When tetragonal Ta4GaSi in #97 is calculated with DFT-r2SCAN, the shear modulus is 132 GPa, the tensile modulus is 329 GPa, the Poisson's ratio (μ) is 0.25, the ρ is 13.9 g cm⁻³, the incompressibility K is 217 GPa and the A_U is 0.24. We ran r²SCAN+rVV10 on orthorhombic SrGeSe2 in #26 and found that its shear modulus is 27.5 GPa, its tensile modulus is 68.0 GPa, its Poisson's ratio (μ) is 0.24, its ρ is 5.12 g cm⁻³, its incompressibility K is 43.3 GPa and its A_U is 0.48. We ran DFT-r2SCAN on hexagonal YRu3B2 in #191 and found that its shear modulus is 111 GPa, its tensile modulus is 289 GPa, its Poisson's ratio (μ) is 0.30, its ρ is 8.76 g cm⁻³, its incompressibility K is 236 GPa and its A_U is 0.12. When orthorhombic AuGaTe2 in #72 is calculated with r²SCAN+rVV10, the shear modulus is 16.8 GPa, the tensile modulus is 41.5 GPa, the Poisson's ratio (μ) is 0.23, the ρ is 7.56 g cm⁻³, the incompressibility K is 22.2 GPa and the A_U is 1.1. When hexagonal Ta2NbAlB8 in #191 is calculated with DFT-r2SCAN, the shear modulus is 165 GPa and the tensile modulus is 409 GPa. When Nb10Ge6S in P-31m is calculated with DFT-r2SCAN, the shear modulus is 103 GPa, the tensile modulus is 261 GPa, the Poisson's ratio (μ) is 0.27, the ρ is 8.30 g cm⁻³, the incompressibility K is 191 GPa and the A_U is 0.06. We ran DFT-r2SCAN on hexagonal Mo2CdC in #194 and found that its shear modulus is 90 GPa and its tensile modulus is 231 GPa. We ran r²SCAN+rVV10 on orthorhombic Th2OsH3O2 in #71 and found that its shear modulus is 50 GPa and its tensile modulus is 135 GPa. We ran DFT-r2SCAN on LaY2Ag2Al7 in R-3m and found that its shear modulus is 62.4 GPa, its tensile modulus is 152 GPa, its Poisson's ratio (μ) is 0.22, its ρ is 5.01 g cm⁻³, its incompressibility K is 89.1 GPa and its A_U is 0.01. We ran DFT-r2SCAN on rhombohedral YSc3Pd8Sn4 in #166 and found that its shear modulus is 35.6 GPa, its tensile modulus is 97.4 GPa, its Poisson's ratio (μ) is 0.37, its ρ is 8.93 g cm⁻³, its incompressibility K is 123 GPa and its A_U is 1.6. We ran DFT-r2SCAN on cubic K3OBr in #221 and found that its shear modulus is 14 GPa and its tensile modulus is 36 GPa. When Y7Ir6 in R-3m (no spin) is calculated with DFT-r2SCAN, the shear modulus is 38.1 GPa and the tensile modulus is 101 GPa. When Sr2AgIn2 in C2/m is calculated with DFT-r2SCAN, the shear modulus is 17.1 GPa, the tensile modulus is 44.4 GPa, the Poisson's ratio (μ) is 0.30, the ρ is 5.50 g cm⁻³, the incompressibility K is 36.2 GPa and the A_U is 0.17. When orthorhombic ZrTe5 in #63 is calculated with r²SCAN+rVV10, the shear modulus is 12.2 GPa, the tensile modulus is 31.5 GPa, the Poisson's ratio (μ) is 0.29, the ρ is 5.95 g cm⁻³, the incompressibility K is 21.3 GPa and the A_U is 12. As measured, it has a Young's modulus of 110 GPa (orthorhombic, single crystal, 298 K, approximate value, flexural mode, vibrating reed) and a density of 6.079 g/cm³ (298 K, pycnometry). We ran DFT-r2SCAN on cubic HfFe7Co8 in #221 and found that its shear modulus is 111 GPa and its tensile modulus is 279 GPa. When Sc3Ga3Al in C2/m is calculated with DFT-r2SCAN, the shear modulus is 54 GPa and the tensile modulus is 135 GPa. We ran DFT-r2SCAN on orthorhombic SrCu2Ga5 in #71 and found that its shear modulus is 42.9 GPa, its tensile modulus is 107 GPa, its Poisson's ratio (μ) is 0.25, its ρ is 6.58 g cm⁻³, its incompressibility K is 71.8 GPa and its A_U is 0.24. We ran DFT-r2SCAN on tetragonal SrAg6Zn2 in #123 and found that its shear modulus is 24.9 GPa, its tensile modulus is 67.0 GPa, its Poisson's ratio (μ) is 0.35, its ρ is 8.23 g cm⁻³, its incompressibility K is 71.3 GPa and its A_U is 1.4. We ran r²SCAN+rVV10 on tetragonal Ta2N3 in #115 and found that its shear modulus is 202 GPa and its tensile modulus is 511 GPa. When triclinic C13H14FIN2 in #2 is calculated with r²SCAN+rVV10, the shear modulus is 5.3 GPa, the tensile modulus is 13.8 GPa, the Poisson's ratio (μ) is 0.30, the ρ is 1.83 g cm⁻³, the incompressibility K is 10.7 GPa and the A_U is 2.5. When rhombohedral Ho2Rh3Ge in #166 is calculated with DFT-r2SCAN, the shear modulus is 58 GPa and the tensile modulus is 154 GPa. We ran DFT-r2SCAN on monoclinic YO(OH) and found that its shear modulus is 60 GPa and its tensile modulus is 154 GPa. We ran r²SCAN+rVV10 on cubic La6In2NF in #225 and found that its shear modulus is 37.0 GPa, its tensile modulus is 92.9 GPa, its Poisson's ratio (μ) is 0.26, its ρ is 6.83 g cm⁻³, its incompressibility K is 63.5 GPa and its A_U is 0.16. We ran DFT-r2SCAN on hexagonal WSi2 and found that its shear modulus is 166 GPa and its tensile modulus is 404 GPa. Experiment gives WSi2 (I4/mmm) a shear modulus of 204 GPa and a Young's modulus of 468 GPa.